DFT results

Within HSE06 hybrid DFT, Al<sub>4</sub>S<sub>4</sub>TeSe (Imm2) is found to have a unit cell volume of 504.8 Å³ and a number of atoms in the cell of 20. Within DFT (PBEsol), cubic SrTiO<sub>3</sub> (Pm-3m) is found to have a unit cell volume (Z = 1) of 59.13 Å³. Within r2SCAN+rVV10, anti-NiAs-type RhB is found to have a unit cell volume (4 atoms) of 40.16 Å³. Ni<sub>2</sub>GeNb (Pmmn) was studied in PET-MAD-S 1.6 (machine-learned potential), where its unit cell volume (8 atoms) equals 106.4 Å³. Within DFT-LDA, WMoS<sub>4</sub> (P-6m2) is found to have a unit cell volume of 102.0 Å³ and a number of formula units Z of 1. Re2SSeTe2 (R3m) was studied in rVV10, where its unit cell volume (hexagonal axes, 18 atoms) equals 414.7 Å³. Within r2SCAN meta-GGA, cristobalite-type BAsO<sub>4</sub> is found to have a unit cell volume (Z = 2) of 137.2 Å³ and a volume per atom of 11.43 Å³. Au3Ag3Sn2 (Pmm2) was studied in MACE-MPA-0 (machine-learned potential), where its unit cell volume equals 156.5 Å³ and its number of atoms in the cell equals 8. Within r2SCAN meta-GGA, NaBaBiZrO<sub>6</sub> (F-43m) is found to have a unit cell volume (Z = 4) of 576.8 Å³ and a volume per atom of 14.42 Å³. Within r2SCAN meta-GGA, BaGe<sub>2</sub> (R-3m) is found to have a unit cell volume (hexagonal axes) of 265.8 Å³ and a number of atoms in the cell of 9. Within PET-OMAD-S (machine-learned potential), VGe2 (P6222) is found to have a unit cell volume of 127.9 Å³ and a number of atoms in the cell of 9. cinnabar-type CdTe (P3121) was studied in Stillinger-Weber (force field), where its unit cell volume equals 195.0 Å³ and its number of atoms in the cell equals 6. Mo<sub>5</sub>Pt (Cmmm) was studied in DFT (PBEsol), where its unit cell volume equals 183.5 Å³ and its number of formula units Z equals 2. Within LAK, NiPdSi<sub>2</sub> (Pmc2<sub>1</sub>) is found to have a unit cell volume (8 atoms) of 109.9 Å³. Hf<sub>5</sub>C<sub>3</sub>N<sub>2</sub> (R-3m) was studied in r2SCAN meta-GGA, where its unit cell volume (hexagonal axes, Z = 3) equals 364.5 Å³. Within MACE-MPA-0 (machine-learned potential), Co2AgPd (P2/m) is found to have a unit cell volume (4 atoms) of 56.01 Å³ and a volume per atom of 14.00 Å³. Within PET-OMat-S (machine-learned potential), TaSi4C5 (R3m) is found to have a unit cell volume (hexagonal axes, Z = 3) of 337.2 Å³. Zn<sub>2</sub>SnGeO<sub>6</sub> (R3) was studied in DFT (PBEsol), where its unit cell volume (hexagonal axes) equals 319.1 Å³ and its number of formula units Z equals 3. CsNaLiAs (R3m) was studied in r2SCAN meta-GGA, where its unit cell volume (hexagonal axes) equals 393.8 Å³ and its number of atoms in the cell equals 12. Within DFT (PBEsol), K<sub>2</sub>HgTe (Fm-3m) is found to have a unit cell volume (Z = 4) of 542.9 Å³ and a volume per atom of 33.93 Å³. Within DFT-LDA, LiTiIrSn (F-43m) is found to have a unit cell volume (16 atoms) of 239.0 Å³. Within r2SCAN meta-GGA, BeZnS2 (Pmc21) is found to have a unit cell volume (8 atoms) of 135.1 Å³ and a volume per atom of 16.89 Å³. ScIrGa2 (Cmcm) was studied in r2SCAN meta-GGA, where its unit cell volume equals 267.4 Å³ and its number of formula units Z equals 4. Within PET-MAD-S 1.6 (machine-learned potential), IrIn<sub>4</sub> (Fmmm) is found to have a unit cell volume (20 atoms) of 484.3 Å³ and a volume per atom of 24.22 Å³.